Calculated properties

Task: estimate the rev-vdW-DF2 result for CdZnOF2 (R3m).
Answer: unit-cell volume (hexagonal axes, Z = 3) 210.0 Å³

Task: estimate the HSE06 result for YGa (Cmcm).
Answer: conventional cell volume 192.8 Å³ and number of formula units Z 4

Task: estimate the HSE06 result for Ti2CuGe (P4/mmm).
Answer: cell volume 59.03 Å³, number of formula units Z 1 and volume per atom 14.76 Å³

Task: estimate the r2SCAN+rVV10 result for SnSiS3 (P2_1/c).
Answer: cell volume V 516.4 Å³ and number of formula units Z 4

Task: estimate the r2SCAN result for Yb2ScTaO6 (R3).
Answer: volume of the unit cell (hexagonal axes, Z = 3) 376.2 Å³

Task: estimate the r2SCAN result for Na2Mg2AsP (P-4m2).
Answer: cell volume V (6 atoms) 131.0 Å³ and volume per atom 21.83 Å³

Q: What does PBEsol give for Cr2Sn (I4/mmm)?
A: The unit-cell volume is 83.81 Å³, the number of atoms in the cell is 6 and the volume per atom is 13.97 Å³.

Task: estimate the r2SCAN result for Ti5Sn2Si (I4/mcm).
Answer: cell volume V (32 atoms) 558.4 Å³

Q: What does r2SCAN give for Ba2CuPoO6 (Fm-3m)?
A: The conventional cell volume is 562.8 Å³ and the number of formula units Z is 4.

Q: What does PET-OMat-S (machine-learned potential) give for Ba3In4Ge2 (C2/m)?
A: The cell volume V is 588.9 Å³, the number of formula units Z is 2 and the volume per atom is 32.71 Å³.

Task: estimate the HSEsol result for Ni7PtSi4 (I-42m).
Answer: unit cell volume 293.0 Å³ and number of atoms in the cell 24

Q: What does PBEsol give for L12 PtCu3?
A: The cell volume V (Z = 1) is 49.43 Å³.

Task: estimate the PBEsol result for V3PbC (Cmcm).
Answer: conventional cell volume (20 atoms) 279.7 Å³

Q: What does PBEsol give for C15 TaV2 (Fd-3m)?
A: The volume of the conventional unit cell (Z = 8) is 350.4 Å³.

Task: estimate the r2SCAN result for CsRuO3(ClO3) (R-3m).
Answer: volume of the conventional unit cell (hexagonal axes) 1061 Å³, number of atoms in the cell 54 and volume per atom 19.64 Å³

Task: estimate the PET-OMAD-S+D3(BJ) (machine-learned potential) result for BiSb3Te6 (Cm).
Answer: unit cell volume (Z = 2) 601.9 Å³

Q: What does PET-OMAD-S (machine-learned potential) give for TiRh2Sn (Immm)?
A: The cell volume is 121.9 Å³ and the number of formula units Z is 2.

Q: What does PBEsol give for CuPt-ordered Ga2PAs (R3m)?
A: The cell volume (hexagonal axes, 12 atoms) is 256.4 Å³.

Task: estimate the AM05 result for ordered Ta0.5Nb0.5C (P-6).
Answer: unit cell volume (12 atoms) 143.2 Å³ and volume per atom 11.93 Å³

Task: estimate the PBEsol result for Ru6In5P (Immm).
Answer: volume of the conventional unit cell 372.9 Å³ and number of formula units Z 2

Q: What does rev-vdW-DF2 give for WTe2 (Cmce)?
A: The unit-cell volume is 306.3 Å³ and the number of formula units Z is 4.

Task: estimate the MACE-MPA-0 (machine-learned potential) result for ZrGe2 (Fddd).
Answer: unit-cell volume (24 atoms) 432.6 Å³

Task: estimate the r2SCAN result for WZn2Ag (P4/mmm).
Answer: volume of the unit cell 60.04 Å³ and number of atoms in the cell 4

Task: estimate the PBE result for BaZrO3 (P6_3/mmc).
Answer: unit cell volume 174.5 Å³, number of formula units Z 2 and volume per atom 17.45 Å³

Task: estimate the r2SCAN+U result for NiSO4 (Pnma).
Answer: unit cell volume 264.5 Å³ and number of formula units Z 4

Task: estimate the r2SCAN result for CaAg2SiS4 (I222).
Answer: unit cell volume 339.8 Å³ and number of formula units Z 2

Q: What does PET-OMAD-S (machine-learned potential) give for LiAg3 (Fm-3m)?
A: The unit-cell volume (Z = 4) is 258.0 Å³ and the volume per atom is 16.13 Å³.

Task: estimate the PBE+D3(BJ) result for CuGaCl4 (P2/m).
Answer: cell volume 126.9 Å³ and number of atoms in the cell 6

Task: estimate the HISS result for ordered Sc0.5In0.5Zr2N3 (C2/m).
Answer: cell volume V (24 atoms) 283.9 Å³

Q: What does r2SCAN+U give for SrLa2Fe2O7 (I4mm)?
A: The unit cell volume is 311.0 Å³ and the number of atoms in the cell is 24.

Task: estimate the PBEsol result for Cu2NI (C2).
Answer: volume of the conventional unit cell 154.4 Å³ and number of formula units Z 2

Q: What does PET-OMat-S (machine-learned potential) give for Pb2FeNbO6 (P4/mmm)?
A: The conventional cell volume (10 atoms) is 133.2 Å³ and the volume per atom is 13.32 Å³.